First-principles data

With r²SCAN, we obtain for cubic Sc6Sn2O (space group Fm-3m, no. 225) a maximum on-site magnetic moment of 0.34 Bohr magnetons, a magnetic polarization J of 0.29 T, an unsigned degree of spin polarisation at E_F of 24 % and an energy of the lowest non-ferromagnetic order relative to the ferromagnetic state of 11 meV per magnetic atom.